MnRhAs (space group No. 189) by DFT-r2SCAN -> imaginary part of the interband dielectric function at 3 eV 16, imaginary part of the interband dielectric function at 5 eV 8.0
Ta2Fe5SiB2 (space group No. 127) by DFT-r2SCAN -> imaginary part of the interband dielectric function at 0.5 eV 10, imaginary part of the interband dielectric function at 0.75 eV 14, imaginary part of the interband dielectric function at 1 eV 21, imaginary part of the interband dielectric function at 1.25 eV 20, imaginary part of the interband dielectric function at 1.5 eV 23, imaginary part of the interband dielectric function at 2 eV 23
YPd3Al2 (space group No. 194) by DFT-r2SCAN -> imaginary part of the interband dielectric function at 0.5 eV 81, imaginary part of the interband dielectric function at 0.75 eV 54, imaginary part of the interband dielectric function at 1 eV 26, imaginary part of the interband dielectric function at 1.25 eV 16, imaginary part of the interband dielectric function at 1.5 eV 9.5, imaginary part of the interband dielectric function at 2 eV 7.5
SrNi9P5 (space group P63/mmc) by DFT-r2SCAN -> imaginary part of the interband dielectric function at 3 eV 10, imaginary part of the interband dielectric function at 5 eV 7.4
Ni3PtZn4 (space group No. 47) by DFT-r2SCAN -> imaginary part of the interband dielectric function at 3 eV 8.5, imaginary part of the interband dielectric function at 5 eV 9.3
VFe3 (space group No. 225) by DFT-r2SCAN -> imaginary part of the interband dielectric function at 0.5 eV 38, imaginary part of the interband dielectric function at 0.75 eV 33, imaginary part of the interband dielectric function at 1 eV 27, imaginary part of the interband dielectric function at 1.25 eV 22, imaginary part of the interband dielectric function at 1.5 eV 19, imaginary part of the interband dielectric function at 2 eV 22
Sc4PdGa12 (space group No. 229) by DFT-r2SCAN -> imaginary part of the interband dielectric function at 3 eV 18, imaginary part of the interband dielectric function at 5 eV 9.9
Mg3ZrZn4 (space group No. 123) by DFT-r2SCAN -> imaginary part of the interband dielectric function at 0.5 eV 25, imaginary part of the interband dielectric function at 0.75 eV 31, imaginary part of the interband dielectric function at 1 eV 33, imaginary part of the interband dielectric function at 1.25 eV 37, imaginary part of the interband dielectric function at 1.5 eV 33, imaginary part of the interband dielectric function at 2 eV 22
Y3Pd2Ge4 (space group No. 12) by DFT-r2SCAN -> imaginary part of the interband dielectric function at 3 eV 14, imaginary part of the interband dielectric function at 5 eV 8.4
ScRhPtCu (space group No. 47) by DFT-r2SCAN -> imaginary part of the interband dielectric function at 3 eV 20, imaginary part of the interband dielectric function at 5 eV 7.9
Zr2AlSi (space group No. 59) by DFT-r2SCAN -> imaginary part of the interband dielectric function at 0.5 eV 36, imaginary part of the interband dielectric function at 0.75 eV 22, imaginary part of the interband dielectric function at 1 eV 22, imaginary part of the interband dielectric function at 1.25 eV 21, imaginary part of the interband dielectric function at 1.5 eV 20, imaginary part of the interband dielectric function at 2 eV 18
TiGaAl (space group No. 141) by DFT-r2SCAN -> imaginary part of the interband dielectric function at 0.5 eV 55, imaginary part of the interband dielectric function at 0.75 eV 49, imaginary part of the interband dielectric function at 1 eV 32, imaginary part of the interband dielectric function at 1.25 eV 25, imaginary part of the interband dielectric function at 1.5 eV 27, imaginary part of the interband dielectric function at 2 eV 22